{"formula": "TeSe", "sg": "P3121", "xc": "optB86b-vdW", "V/N [Å³/atom]": 29}
{"formula": "RhYSb", "sg": "P-62m", "xc": "DFT-r2SCAN", "V/N [Å³/atom]": 21}
{"formula": "Ba3AgGa2", "sg": "Cmmm", "xc": "DFT-r2SCAN", "V/N [Å³/atom]": 34}
{"formula": "lithium aluminum diselenide", "sg": "P-4m2", "xc": "PET-MAD-S 1.6 (machine-learned potential)", "V/N [Å³/atom]": 23}